At the r2SCAN+rVV10 level, BaCaCuSb2 (Cmc2_1) shows an imaginary part of the interband dielectric function at 0.5 eV of 22, an imaginary part of the interband dielectric function at 0.75 eV of 13, an imaginary part of the interband dielectric function at 1 eV of 7.2, an imaginary part of the interband dielectric function at 1.25 eV of 3.8, an imaginary part of the interband dielectric function at 1.5 eV of 4.1 and an imaginary part of the interband dielectric function at 2 eV of 6.1.
At the DFT-r2SCAN level, FeCuAl2 (Fm-3m) shows an imaginary part of the interband dielectric function at 3 eV of 14 and an imaginary part of the interband dielectric function at 5 eV of 8.4.
According to DFT-r2SCAN, ZrTi2Ga (P4/mmm) has an imaginary part of the interband dielectric function at 0.5 eV of 97, an imaginary part of the interband dielectric function at 0.75 eV of 63, an imaginary part of the interband dielectric function at 1 eV of 46, an imaginary part of the interband dielectric function at 1.25 eV of 36, an imaginary part of the interband dielectric function at 1.5 eV of 26 and an imaginary part of the interband dielectric function at 2 eV of 24.
At the DFT-r2SCAN level, ZrNbC2 (P4/mmm) shows an imaginary part of the interband dielectric function at 3 eV of 13 and an imaginary part of the interband dielectric function at 5 eV of 12.
According to DFT-r2SCAN, Sr2PdPt3As4 (P-4m2) has an imaginary part of the interband dielectric function at 0.5 eV of 60, an imaginary part of the interband dielectric function at 0.75 eV of 31, an imaginary part of the interband dielectric function at 1 eV of 30, an imaginary part of the interband dielectric function at 1.25 eV of 24, an imaginary part of the interband dielectric function at 1.5 eV of 24 and an imaginary part of the interband dielectric function at 2 eV of 9.0.
At the DFT-r2SCAN level, Sc2Zn3In3 (P-6m2) shows an imaginary part of the interband dielectric function at 3 eV of 17 and an imaginary part of the interband dielectric function at 5 eV of 8.3.
At the DFT-r2SCAN level, Mg4AgGa2 (Cmmm) shows an imaginary part of the interband dielectric function at 3 eV of 10 and an imaginary part of the interband dielectric function at 5 eV of 2.3.
At the DFT-r2SCAN level, Pt12AgSb3 (P4/mmm) shows an imaginary part of the interband dielectric function at 3 eV of 20 and an imaginary part of the interband dielectric function at 5 eV of 7.6.
At the DFT-r2SCAN level, V5FeIr4 (P4/mmm) shows an imaginary part of the interband dielectric function at 3 eV of 31 and an imaginary part of the interband dielectric function at 5 eV of 11.
At the DFT-r2SCAN level, TiTaMnRh (P4mm) shows an imaginary part of the interband dielectric function at 0.5 eV of 62, an imaginary part of the interband dielectric function at 0.75 eV of 38, an imaginary part of the interband dielectric function at 1 eV of 35, an imaginary part of the interband dielectric function at 1.25 eV of 27, an imaginary part of the interband dielectric function at 1.5 eV of 27 and an imaginary part of the interband dielectric function at 2 eV of 22.
According to DFT-r2SCAN, TiRhGa (P6_3/mmc) has an imaginary part of the interband dielectric function at 0.5 eV of 67, an imaginary part of the interband dielectric function at 0.75 eV of 82, an imaginary part of the interband dielectric function at 1 eV of 51, an imaginary part of the interband dielectric function at 1.25 eV of 35, an imaginary part of the interband dielectric function at 1.5 eV of 26 and an imaginary part of the interband dielectric function at 2 eV of 22.
At the DFT-r2SCAN level, Pd12Al3Sb (P4/mmm) shows an imaginary part of the interband dielectric function at 0.5 eV of 47, an imaginary part of the interband dielectric function at 0.75 eV of 40, an imaginary part of the interband dielectric function at 1 eV of 33, an imaginary part of the interband dielectric function at 1.25 eV of 38, an imaginary part of the interband dielectric function at 1.5 eV of 39 and an imaginary part of the interband dielectric function at 2 eV of 28.
At the DFT-r2SCAN level, Mg4Pt15In (P4/mmm) shows an imaginary part of the interband dielectric function at 3 eV of 11 and an imaginary part of the interband dielectric function at 5 eV of 5.7.
According to DFT-r2SCAN, Nb2RhPd (P4/mmm) has an imaginary part of the interband dielectric function at 3 eV of 19 and an imaginary part of the interband dielectric function at 5 eV of 13.
According to DFT-r2SCAN, NiIrCuGa (F-43m) has an imaginary part of the interband dielectric function at 0.5 eV of 30, an imaginary part of the interband dielectric function at 0.75 eV of 41, an imaginary part of the interband dielectric function at 1 eV of 32, an imaginary part of the interband dielectric function at 1.25 eV of 30, an imaginary part of the interband dielectric function at 1.5 eV of 25 and an imaginary part of the interband dielectric function at 2 eV of 18.
At the DFT-r2SCAN level, Ru2AlAs (P4/mmm) shows an imaginary part of the interband dielectric function at 0.5 eV of 27, an imaginary part of the interband dielectric function at 0.75 eV of 12, an imaginary part of the interband dielectric function at 1 eV of 8.6, an imaginary part of the interband dielectric function at 1.25 eV of 11, an imaginary part of the interband dielectric function at 1.5 eV of 15 and an imaginary part of the interband dielectric function at 2 eV of 20.
According to DFT-r2SCAN, SrCaPdAg (Amm2) has an imaginary part of the interband dielectric function at 3 eV of 5.2 and an imaginary part of the interband dielectric function at 5 eV of 2.7.
At the DFT-r2SCAN level, Sc4RhCu2Al (R-3m) shows an imaginary part of the interband dielectric function at 0.5 eV of 67, an imaginary part of the interband dielectric function at 0.75 eV of 51, an imaginary part of the interband dielectric function at 1 eV of 28, an imaginary part of the interband dielectric function at 1.25 eV of 19, an imaginary part of the interband dielectric function at 1.5 eV of 16 and an imaginary part of the interband dielectric function at 2 eV of 13.
At the DFT-r2SCAN level, TiTaCAs (P6_3mc) shows an imaginary part of the interband dielectric function at 3 eV of 14 and an imaginary part of the interband dielectric function at 5 eV of 11.
According to DFT-r2SCAN, Co2Pt (Cmcm) has an imaginary part of the interband dielectric function at 3 eV of 15 and an imaginary part of the interband dielectric function at 5 eV of 6.6.
According to DFT-r2SCAN, SrMg6Si2 (P4/mmm) has an imaginary part of the interband dielectric function at 0.5 eV of 45, an imaginary part of the interband dielectric function at 0.75 eV of 28, an imaginary part of the interband dielectric function at 1 eV of 29, an imaginary part of the interband dielectric function at 1.25 eV of 26, an imaginary part of the interband dielectric function at 1.5 eV of 26 and an imaginary part of the interband dielectric function at 2 eV of 32.
According to r2SCAN+rVV10, La2Pt2Bi (P4/mbm) has an imaginary part of the interband dielectric function at 0.5 eV of 36, an imaginary part of the interband dielectric function at 0.75 eV of 27, an imaginary part of the interband dielectric function at 1 eV of 27, an imaginary part of the interband dielectric function at 1.25 eV of 30, an imaginary part of the interband dielectric function at 1.5 eV of 28 and an imaginary part of the interband dielectric function at 2 eV of 15.
At the DFT-r2SCAN level, ZrRhCu2 (I4/mmm) shows an imaginary part of the interband dielectric function at 3 eV of 32 and an imaginary part of the interband dielectric function at 5 eV of 9.5.
At the DFT-r2SCAN level, α-PdBi2 (C2/m) shows an imaginary part of the interband dielectric function at 0.5 eV of 81, an imaginary part of the interband dielectric function at 0.75 eV of 59, an imaginary part of the interband dielectric function at 1 eV of 46, an imaginary part of the interband dielectric function at 1.25 eV of 39, an imaginary part of the interband dielectric function at 1.5 eV of 35 and an imaginary part of the interband dielectric function at 2 eV of 28.
According to DFT-r2SCAN, Y3NiHg2In3 (P-62m) has an imaginary part of the interband dielectric function at 0.5 eV of 67, an imaginary part of the interband dielectric function at 0.75 eV of 33, an imaginary part of the interband dielectric function at 1 eV of 28, an imaginary part of the interband dielectric function at 1.25 eV of 31, an imaginary part of the interband dielectric function at 1.5 eV of 28 and an imaginary part of the interband dielectric function at 2 eV of 14.
At the DFT-r2SCAN level, Ca2Pd2P (Immm) shows an imaginary part of the interband dielectric function at 3 eV of 7.5 and an imaginary part of the interband dielectric function at 5 eV of 6.3.
At the DFT-r2SCAN level, TaV3C (Pnma) shows an imaginary part of the interband dielectric function at 3 eV of 20 and an imaginary part of the interband dielectric function at 5 eV of 13.
At the DFT-r2SCAN level, Sr2Au4Zn3Si (P-4m2) shows an imaginary part of the interband dielectric function at 3 eV of 5.7 and an imaginary part of the interband dielectric function at 5 eV of 4.7.
At the DFT-r2SCAN level, Ta3Ru5B2 (P4/mbm) shows an imaginary part of the interband dielectric function at 0.5 eV of 3.2, an imaginary part of the interband dielectric function at 0.75 eV of 4.5, an imaginary part of the interband dielectric function at 1 eV of 9.1, an imaginary part of the interband dielectric function at 1.25 eV of 17, an imaginary part of the interband dielectric function at 1.5 eV of 20 and an imaginary part of the interband dielectric function at 2 eV of 25.
At the DFT-r2SCAN level, Cu3Au-type HfPt3 shows an imaginary part of the interband dielectric function at 3 eV of 32 and an imaginary part of the interband dielectric function at 5 eV of 9.9.
At the DFT-r2SCAN level, Hf2FeCo (P4/mmm) shows an imaginary part of the interband dielectric function at 0.5 eV of 19, an imaginary part of the interband dielectric function at 0.75 eV of 15, an imaginary part of the interband dielectric function at 1 eV of 16, an imaginary part of the interband dielectric function at 1.25 eV of 15, an imaginary part of the interband dielectric function at 1.5 eV of 15 and an imaginary part of the interband dielectric function at 2 eV of 16.
At the DFT-r2SCAN level, cubic Laves phase NdMg2 shows an imaginary part of the interband dielectric function at 3 eV of 12 and an imaginary part of the interband dielectric function at 5 eV of 5.0.